* monoclinic K$_2$CeU$_2$S$_6$ (C2/m): r²SCAN+rVV10 U 5f electron count per atom (filled states) 3.0, occupied U 5f band centre relative to E$_F$ -0.87 eV, S 3p electron count per atom (filled states) 4.7, occupied S 3p band centre relative to E$_F$ -3.44 eV
* Pr4Pd10In21 (C2/m): r2SCAN In 5p electron count per atom (filled states) 2.0, occupied In 5p band centre relative to E$_F$ -3.18 eV
* hexagonal ZrTiCS (P$\bar{6}$m2): r2SCAN Zr 4d electron count per atom (filled states) 3.0, occupied Zr 4d band centre relative to E$_F$ -3.73 eV, Ti 3d electron count per atom (filled states) 2.8, occupied Ti 3d band centre relative to E$_F$ -3.09 eV, C 2p electron count per atom (filled states) 3.4, occupied C 2p band centre relative to E$_F$ -3.55 eV
* Y2GaSi3 (Imm2): r2SCAN Y 4d electron count per atom (filled states) 2.2, occupied Y 4d band centre relative to E$_F$ -2.99 eV, Ga 4s electron count per atom (filled states) 1.0, occupied Ga 4s band centre relative to E$_F$ -8.62 eV, Ga 4p electron count per atom (filled states) 2.4, occupied Ga 4p band centre relative to E$_F$ -4.29 eV
* orthorhombic CoNi$_5$Ir$_6$ (Immm): r2SCAN Co 3d electron count per atom (filled states) 7.6, occupied Co 3d band centre relative to E$_F$ -3.42 eV, Ni 3d electron count per atom (filled states) 8.7, occupied Ni 3d band centre relative to E$_F$ -2.31 eV, Ir 5d electron count per atom (filled states) 8.0, occupied Ir 5d band centre relative to E$_F$ -3.60 eV
* Fe(OH)Br (C2/m): r²SCAN+U+rVV10 Br 4p electron count per atom (filled states) 5.6, DOS-weighted average of E − E$_{VBM}$ over occupied Br 4p states -2.45 eV
* orthorhombic Sr$_3$Ni$_4$Si$_4$ (Immm): r2SCAN Ni 3d electron count per atom (filled states) 9.0, occupied Ni 3d band centre relative to E$_F$ -1.89 eV, Si 3p electron count per atom (filled states) 3.4, occupied Si 3p band centre relative to E$_F$ -2.75 eV
* monoclinic MgPd$_8$Zn$_2$ (C2/m): r2SCAN Pd 4d electron count per atom (filled states) 9.5, occupied Pd 4d band centre relative to E$_F$ -2.55 eV, Zn 3d electron count per atom (filled states) 10, occupied Zn 3d band centre relative to E$_F$ -7.04 eV
* tetragonal YPt$_2$GaGe (P4/nmm): r2SCAN Ga 4p electron count per atom (filled states) 2.3, occupied Ga 4p band centre relative to E$_F$ -3.56 eV, Ge 4s electron count per atom (filled states) 1.4, occupied Ge 4s band centre relative to E$_F$ -9.77 eV, Ge 4p electron count per atom (filled states) 2.9, occupied Ge 4p band centre relative to E$_F$ -4.27 eV
* Fr3IF2 (Immm): r²SCAN+rVV10 I 5p electron count per atom (filled states) 5.7, DOS-weighted average of E − E$_{VBM}$ over occupied I 5p states -0.27 eV, F 2p electron count per atom (filled states) 5.8, DOS-weighted average of E − E$_{VBM}$ over occupied F 2p states -1.19 eV
* trigonal Ti$_3$NbC$_2$As$_2$ (P3m1): r2SCAN Ti 3d electron count per atom (filled states) 2.8, occupied Ti 3d band centre relative to E$_F$ -2.56 eV, Nb 4d electron count per atom (filled states) 4.1, C 2p electron count per atom (filled states) 3.4, occupied C 2p band centre relative to E$_F$ -3.52 eV, As 4s electron count per atom (filled states) 1.6
* triclinic RbAg$_2$(CO$_3$)$_2$ (P$\bar{1}$): r2SCAN O 2p electron count per atom (filled states) 4.8, occupied O 2p band centre relative to E$_F$ -4.18 eV
* trigonal CsAgPtF$_6$ (P312): r2SCAN F 2p electron count per atom (filled states) 5.6, DOS-weighted average of E − E$_{VBM}$ over occupied F 2p states -3.94 eV
* monoclinic YPt$_2$In (P2$_1$/m): r2SCAN Y 4d electron count per atom (filled states) 1.9, occupied Y 4d band centre relative to E$_F$ -2.76 eV, Pt 5d electron count per atom (filled states) 9.0, occupied Pt 5d band centre relative to E$_F$ -3.19 eV, In 5s electron count per atom (filled states) 1.2, occupied In 5s band centre relative to E$_F$ -6.00 eV
* monoclinic Y$_4$BiPTe$_2$ (P2/m): r²SCAN+rVV10 Y 4d electron count per atom (filled states) 2.1, Bi 6s electron count per atom (filled states) 1.5, occupied Bi 6s band centre relative to E$_F$ -11.48 eV, Bi 6p electron count per atom (filled states) 3.8, occupied Bi 6p band centre relative to E$_F$ -2.85 eV, P 3p electron count per atom (filled states) 4.0
* monoclinic La$_3$Pt$_2$Al$_4$ (C2/m): r2SCAN Al 3p electron count per atom (filled states) 2.1, occupied Al 3p band centre relative to E$_F$ -2.38 eV
* rhombohedral TaNb$_2$Mn$_9$ (R$\bar{3}$m): r2SCAN Ta 5d electron count per atom (filled states) 4.1, occupied Ta 5d band centre relative to E$_F$ -2.09 eV, Nb 4d electron count per atom (filled states) 4.4, occupied Nb 4d band centre relative to E$_F$ -2.12 eV, Mn 3d electron count per atom (filled states) 5.7, occupied Mn 3d band centre relative to E$_F$ -2.92 eV
* orthorhombic LaIr$_2$Zn$_5$ (Immm): r2SCAN La 5d electron count per atom (filled states) 2.5, occupied La 5d band centre relative to E$_F$ -2.57 eV, La 4f electron count per atom (filled states) 0.2, occupied La 4f band centre relative to E$_F$ -1.81 eV, Ir 5d electron count per atom (filled states) 8.5, occupied Ir 5d band centre relative to E$_F$ -2.58 eV
* orthorhombic RbYZnSe$_3$ (Cmcm): r²SCAN+rVV10 Rb 4p electron count per atom (filled states) 6.0, DOS-weighted average of E − E$_{VBM}$ over occupied Rb 4p states -10.40 eV, Y 4d electron count per atom (filled states) 1.8, Zn 3d electron count per atom (filled states) 10, DOS-weighted average of E − E$_{VBM}$ over occupied Zn 3d states -6.42 eV, Se 4p electron count per atom (filled states) 5.0
* orthorhombic BaFe$_2$Se$_3$ (Pmc2$_1$): r²SCAN+rVV10 Ba 5p electron count per atom (filled states) 6.0, DOS-weighted average of E − E$_{VBM}$ over occupied Ba 5p states -13.31 eV, Fe 3d electron count per atom (filled states) 6.5, DOS-weighted average of E − E$_{VBM}$ over occupied Fe 3d states -2.93 eV, Se 4p electron count per atom (filled states) 5.0, DOS-weighted average of E − E$_{VBM}$ over occupied Se 4p states -2.87 eV
* Ta3Rh5 (Cmmm): r2SCAN Ta 5d electron count per atom (filled states) 3.8, occupied Ta 5d band centre relative to E$_F$ -3.36 eV, Rh 4d electron count per atom (filled states) 8.2, occupied Rh 4d band centre relative to E$_F$ -3.37 eV
* tetragonal LuPd$_5$As (P4/mmm): r2SCAN Lu 5d electron count per atom (filled states) 2.0, occupied Lu 5d band centre relative to E$_F$ -3.24 eV, Lu 4f electron count per atom (filled states) 14, occupied Lu 4f band centre relative to E$_F$ -4.59 eV, Pd 4d electron count per atom (filled states) 9.2, occupied Pd 4d band centre relative to E$_F$ -3.30 eV
* orthorhombic PtGeTe (Pbca): r2SCAN Te 5s electron count per atom (filled states) 1.8, DOS-weighted average of E − E$_{VBM}$ over occupied Te 5s states -11.87 eV, Te 5p electron count per atom (filled states) 4.1, DOS-weighted average of E − E$_{VBM}$ over occupied Te 5p states -3.64 eV
* tetragonal La$_5$Co$_2$Pt (I4/mcm): r2SCAN La 5d electron count per atom (filled states) 2.3, occupied La 5d band centre relative to E$_F$ -1.78 eV, La 4f electron count per atom (filled states) 0.2, occupied La 4f band centre relative to E$_F$ -1.32 eV, Co 3d electron count per atom (filled states) 7.9, occupied Co 3d band centre relative to E$_F$ -1.54 eV
* tetragonal La$_2$Au$_3$InGa$_4$ (P$\bar{4}$m2): r2SCAN La 5d electron count per atom (filled states) 2.1, occupied La 5d band centre relative to E$_F$ -2.37 eV, La 4f electron count per atom (filled states) 0.2, occupied La 4f band centre relative to E$_F$ -1.75 eV, Au 5d electron count per atom (filled states) 9.5, occupied Au 5d band centre relative to E$_F$ -5.22 eV
* tetragonal Ag$_2$Zn$_9$Al (P4/mmm): r2SCAN Ag 4d electron count per atom (filled states) 9.8, occupied Ag 4d band centre relative to E$_F$ -5.71 eV, Zn 3d electron count per atom (filled states) 10, occupied Zn 3d band centre relative to E$_F$ -7.98 eV, Al 3p electron count per atom (filled states) 3.4, occupied Al 3p band centre relative to E$_F$ -4.33 eV
* tetragonal MgIn$_2$Ga$_2$ (P4/mbm): r2SCAN Ga 4p electron count per atom (filled states) 2.3, occupied Ga 4p band centre relative to E$_F$ -3.44 eV
* monoclinic TiO (Cm): r²SCAN+U Ti 3d electron count per atom (filled states) 2.5, occupied Ti 3d band centre relative to E$_F$ -2.77 eV, O 2p electron count per atom (filled states) 5.0, occupied O 2p band centre relative to E$_F$ -6.53 eV
* tetragonal ScMgRh$_4$In$_2$ (P4/mmm): r2SCAN In 5p electron count per atom (filled states) 2.3, occupied In 5p band centre relative to E$_F$ -3.26 eV
* orthorhombic CH$_5$FO$_4$PSc (P2$_1$2$_1$2$_1$): r²SCAN+rVV10 Sc 3d electron count per atom (filled states) 1.1, DOS-weighted average of E − E$_{VBM}$ over occupied Sc 3d states -3.46 eV, H 1s electron count per atom (filled states) 0.6, DOS-weighted average of E − E$_{VBM}$ over occupied H 1s states -5.48 eV, C 2p electron count per atom (filled states) 3.6, DOS-weighted average of E − E$_{VBM}$ over occupied C 2p states -3.09 eV
* tetragonal Ag$_3$NpF$_8$ (I4/mmm): r²SCAN+U F 2p electron count per atom (filled states) 5.6, occupied F 2p band centre relative to E$_F$ -3.84 eV
* trigonal Gd$_2$GeAt$_2$ (P$\bar{3}$m1): r²SCAN+rVV10 Gd 5d electron count per atom (filled states) 1.9, DOS-weighted average of E − E$_{VBM}$ over occupied Gd 5d states -2.17 eV, Gd 4f electron count per atom (filled states) 7.1, DOS-weighted average of E − E$_{VBM}$ over occupied Gd 4f states -5.27 eV, Ge 4s electron count per atom (filled states) 1.4, DOS-weighted average of E − E$_{VBM}$ over occupied Ge 4s states -7.47 eV